## orthorhombic LuNiSn [Pnma, orthorhombic]
r2SCAN results
Im ε_inter at ħω = 0.5 eV: 35
Im ε_inter at ħω = 0.75 eV: 18
Im ε_inter at ħω = 1 eV: 19
Im ε_inter at ħω = 1.25 eV: 21
Im ε_inter at ħω = 1.5 eV: 19
Im ε_inter at ħω = 2 eV: 16

## orthorhombic Rh3Pt3Sn2 [Pmmm, orthorhombic]
r2SCAN results
Im ε_inter at ħω = 0.5 eV: 21
Im ε_inter at ħω = 0.75 eV: 24
Im ε_inter at ħω = 1 eV: 31
Im ε_inter at ħω = 1.25 eV: 37
Im ε_inter at ħω = 1.5 eV: 45
Im ε_inter at ħω = 2 eV: 39

## orthorhombic Zr4RhCu [Cmmm, orthorhombic]
r2SCAN results
Im ε_inter at ħω = 0.5 eV: 73
Im ε_inter at ħω = 0.75 eV: 64
Im ε_inter at ħω = 1 eV: 49
Im ε_inter at ħω = 1.25 eV: 42
Im ε_inter at ħω = 1.5 eV: 34
Im ε_inter at ħω = 2 eV: 29

## BaMn2Ge2 [I4/mmm]
r2SCAN results
Im ε_inter at ħω = 0.5 eV: 16
Im ε_inter at ħω = 0.75 eV: 13
Im ε_inter at ħω = 1 eV: 12
Im ε_inter at ħω = 1.25 eV: 13
Im ε_inter at ħω = 1.5 eV: 16
Im ε_inter at ħω = 2 eV: 20

## cubic La3ZnN [Pm-3m, cubic]
r2SCAN+rVV10 results
Im ε_inter at ħω = 3 eV: 5.6
Im ε_inter at ħω = 5 eV: 8.3

## Y2ScIr2 [C2/m]
r2SCAN results
Im ε_inter at ħω = 0.5 eV: 62
Im ε_inter at ħω = 0.75 eV: 42
Im ε_inter at ħω = 1 eV: 32
Im ε_inter at ħω = 1.25 eV: 29
Im ε_inter at ħω = 1.5 eV: 23
Im ε_inter at ħω = 2 eV: 22

## orthorhombic Mn5Al [Cmmm, orthorhombic]
r2SCAN results
Im ε_inter at ħω = 3 eV: 14
Im ε_inter at ħω = 5 eV: 8.0

## rhombohedral SrAg2Al [R-3m, rhombohedral]
r2SCAN results
Im ε_inter at ħω = 3 eV: 3.4
Im ε_inter at ħω = 5 eV: 3.1

## orthorhombic Y5BiSb4 [Immm, orthorhombic]
r2SCAN+rVV10 results
Im ε_inter at ħω = 3 eV: 11
Im ε_inter at ħω = 5 eV: 10

## trigonal Sr6Pt2Ag [P-31m, trigonal]
r2SCAN results
Im ε_inter at ħω = 0.5 eV: 38
Im ε_inter at ħω = 0.75 eV: 30
Im ε_inter at ħω = 1 eV: 28
Im ε_inter at ħω = 1.25 eV: 21
Im ε_inter at ħω = 1.5 eV: 18
Im ε_inter at ħω = 2 eV: 8.6

## orthorhombic Pd2CuAg5 [Pbam, orthorhombic]
r2SCAN results
Im ε_inter at ħω = 0.5 eV: 5.1
Im ε_inter at ħω = 0.75 eV: 3.0
Im ε_inter at ħω = 1 eV: 14
Im ε_inter at ħω = 1.25 eV: 13
Im ε_inter at ħω = 1.5 eV: 15
Im ε_inter at ħω = 2 eV: 11

## monoclinic La2IrSn2 [C2/m, monoclinic]
r2SCAN results
Im ε_inter at ħω = 3 eV: 13
Im ε_inter at ħω = 5 eV: 9.2

## La3Cu2Ag [P-3m1]
r2SCAN results
Im ε_inter at ħω = 3 eV: 8.2
Im ε_inter at ħω = 5 eV: 6.2

## tetragonal Ta2NbMo3 [P4/mmm, tetragonal]
r2SCAN results
Im ε_inter at ħω = 3 eV: 21
Im ε_inter at ħω = 5 eV: 19

## rhombohedral PdPt2Bi2 [R-3m, rhombohedral]
r2SCAN results
Im ε_inter at ħω = 0.5 eV: 49
Im ε_inter at ħω = 0.75 eV: 56
Im ε_inter at ħω = 1 eV: 38
Im ε_inter at ħω = 1.25 eV: 31
Im ε_inter at ħω = 1.5 eV: 23
Im ε_inter at ħω = 2 eV: 17

## tetragonal SrNi4Si6 [I-42m, tetragonal]
r2SCAN results
Im ε_inter at ħω = 0.5 eV: 43
Im ε_inter at ħω = 0.75 eV: 47
Im ε_inter at ħω = 1 eV: 37
Im ε_inter at ħω = 1.25 eV: 22
Im ε_inter at ħω = 1.5 eV: 17
Im ε_inter at ħω = 2 eV: 18